Computed values

Formula & Symmetry & Functional & Result \\
\hline
CoRuO2(BO3) & Cc & r²SCAN+U & unit cell volume (Z = 4) 320.3 Å³ \\
Mn3Pd & P-4m2 & DFT-r2SCAN & volume of the conventional unit cell (4 atoms) 59.28 Å³ \\
NaLiCu2F8 & I422 & DFT-r2SCAN & unit-cell volume (24 atoms) 269.5 Å³; volume per atom 11.23 Å³ \\
ScGaAl2N4 & Cmmm & PET-OMAD-S (machine-learned potential) & cell volume V 149.7 Å³; number of atoms in the cell 16 \\
BaCdBi2 & I4/mmm & DFT-r2SCAN & conventional cell volume (16 atoms) 549.8 Å³ \\
LuSCl & P63mc & r²SCAN+rVV10 & volume of the unit cell (6 atoms) 153.4 Å³ \\
RhPdZnGa & Cmm2 & PET-OMat-S (machine-learned potential) & volume of the conventional unit cell 114.0 Å³; number of atoms in the cell 8 \\
Ag2ZnGeSe3S & Cm & PET-OMAD-S (machine-learned potential) & unit cell volume 373.2 Å³; number of formula units Z 2 \\
Au3Sn & Pm-3m & DFT-PBEsol & unit cell volume (4 atoms) 74.07 Å³; volume per atom 18.52 Å³ \\
HfSi2O6 & C222 & PET-OMat-S (machine-learned potential) & unit-cell volume (Z = 2) 310.0 Å³; volume per atom 17.22 Å³ \\
BaSrCe2O6 & P21/m & DFT-r2SCAN & unit cell volume 331.6 Å³; number of formula units Z 2 \\
ScCrO3 & R-3 & r²SCAN+rVV10 & unit cell volume (hexagonal axes, Z = 6) 317.7 Å³; volume per atom 10.59 Å³ \\